Q: What does PET-OMAD-S (machine-learned potential) give for tetragonal Si5GeC2 (No. 121)?
A: The unit cell volume is 236.4 Å³, the number of formula units Z is 2 and the volume per atom is 14.78 Å³.

Q: What does MACE-MPA-0+D3(BJ) (machine-learned potential) give for CuAu-ordered silver indium selenide?
A: The unit cell volume (4 atoms) is 111.3 Å³.

Q: What does DFT-PBEsol give for monoclinic PdAu2Sn4 (No. 12)?
A: The unit cell volume is 315.7 Å³, the number of atoms in the cell is 14 and the volume per atom is 22.55 Å³.

Q: What does DFT-PBEsol give for trigonal In2BAlAs4 (No. 156)?
A: The unit cell volume (Z = 1) is 184.8 Å³ and the volume per atom is 23.10 Å³.